Ta5Mo (space group P4/mmm)
functional: EAM (force field)
unit cell volume: 105.3 Å³
number of formula units Z: 1

Ti2TaAl3 (space group P2/m)
functional: EAM (force field)
remark: doubtful: it relaxed to a cell whose proportions differ from the given one's by over 8%
unit cell volume: 105.2 Å³
number of atoms in the cell: 6

Na$_{2}$Ge$_{3}$As$_{2}$O$_{12}$ (space group R$\bar{3}$)
functional: DFT (r2SCAN)
unit cell volume (hexagonal axes, Z = 3): 579.7 Å³

RhNiSi3Ge (space group Pm)
functional: PET-OMat-S (machine-learned potential)
volume of the unit cell (Z = 2): 178.7 Å³

ScAlBi$_{2}$O$_{6}$ (space group Cm)
functional: r2SCAN+D3(BJ)
volume of the conventional unit cell (Z = 2): 260.1 Å³

Fe$_{2}$Co (space group P$\bar{3}$m1)
functional: hybrid DFT (HSE06)
conventional cell volume (6 atoms): 70.98 Å³

rhombohedral CrCl$_{3}$
functional: rev-vdW-DF2
cell volume V (hexagonal axes, Z = 6): 523.9 Å³

TiNbN$_{2}$ (space group P4/mmm)
functional: DFT-LDA
conventional cell volume (4 atoms): 39.40 Å³

BaVO$_{2}$H (space group P4/mmm)
functional: DFT (PBEsol)
unit cell volume (Z = 1): 60.41 Å³

Ge$_{3}$Si (space group P3m1)
functional: MACE-MPA-0 (machine-learned potential)
volume of the unit cell: 90.69 Å³
number of formula units Z: 1
volume per atom: 22.67 Å³

c-In$_{2}$O$_{3}$
functional: r2SCANh
unit cell volume: 1038 Å³
number of atoms in the cell: 80

CuInBi (space group P63mc)
functional: hybrid DFT (HSE06)
cell volume V: 144.0 Å³
number of atoms in the cell: 6

GeSi$_{2}$N$_{4}$ (space group Pm)
functional: PET-OMAD-S (machine-learned potential)
unit cell volume: 155.3 Å³
number of atoms in the cell: 14

VSeClBr (space group Imm2)
functional: PBE+D3(BJ)
unit cell volume (8 atoms): 186.8 Å³

Y$_{3}$Sn (space group Pm$\bar{3}$m)
functional: DFT (PBEsol)
volume of the unit cell: 107.5 Å³
number of formula units Z: 1
volume per atom: 26.88 Å³

As (space group R3)
functional: r2SCAN+rVV10
volume of the unit cell (hexagonal axes, 39 atoms): 873.6 Å³

Pt$_{6}$AlIn (space group I4/mmm)
functional: PET-MAD-S 1.6 (machine-learned potential)
unit cell volume: 247.8 Å³
number of formula units Z: 2

Na$_{5}$Ca$_{7}$Co$_{4}$N$_{12}$ (space group C2)
functional: DFT (r2SCAN)
conventional cell volume (Z = 2): 833.8 Å³

BaNbO$_{2}$N (space group P4mm)
functional: r2SCAN+rVV10
cell volume V: 71.95 Å³
number of atoms in the cell: 5

CuTiO3 (space group P-1)
functional: r2SCAN+U
cell volume (Z = 2): 105.7 Å³

Cs$_{2}$NaTlF$_{6}$ (space group Fm$\bar{3}$m)
functional: r2SCAN+rVV10
cell volume V (40 atoms): 706.8 Å³
volume per atom: 17.67 Å³

Al3NAs2 (space group I-4m2)
functional: DFT (PBE)
unit cell volume (12 atoms): 218.1 Å³

LiLa$_{2}$Pb (space group Fm$\bar{3}$m)
functional: DFT (PBEsol)
unit cell volume (16 atoms): 468.5 Å³

Rh2PtSn4 (space group R-3m)
functional: DFT (r2SCAN)
volume of the unit cell (hexagonal axes): 427.4 Å³
number of atoms in the cell: 21